Computed values

GeSb2Se4 [R3m] by r2SCAN+D4 => sliding barrier ΔE_slide 2.38 meV/Å², interlayer sliding barrier (at the harder gap if there are two) 2.38 meV/Å²
rhombohedral In3Te4 [R-3m, No. 166] by r2SCAN+rVV10 => sliding barrier ΔE_slide 1.88 meV/Å², interlayer sliding barrier (at the harder gap if there are two) 1.88 meV/Å²
BN [P-3c1] by r2SCAN+D4 => sliding barrier ΔE_slide 0.05 meV/Å², interlayer sliding barrier (at the harder gap if there are two) 1.04 meV/Å²
orthorhombic Ni2TaTe2 [Pnma, No. 62] by r2SCAN+rVV10 => sliding barrier ΔE_slide 1.40 meV/Å², interlayer sliding barrier (at the harder gap if there are two) 1.40 meV/Å²
MgAsSe3 [C2/m] by r2SCAN+rVV10 => sliding barrier ΔE_slide 1.59 meV/Å², interlayer sliding barrier (at the harder gap if there are two) 1.59 meV/Å²
rhombohedral Ba2CoSi [R3m, No. 160] by r2SCAN meta-GGA => sliding barrier ΔE_slide 0.73 meV/Å², interlayer sliding barrier (at the harder gap if there are two) 0.73 meV/Å²